Calculated properties

| compound | space group | functional | ion-clamped dielectric constant | min ω_opt(Γ) [cm^-1] | highest Γ-point phonon frequency including LO–TO splitting [cm^-1] |
|---|---|---|---|---|---|
| Li₂Dy₃O(BO₃)₃ | P1 | r2SCAN | 3.14 | 63 | 1465 |
| Rb2WMo2O10 | P212121 | r2SCAN | 3.39 | 35 | 996 |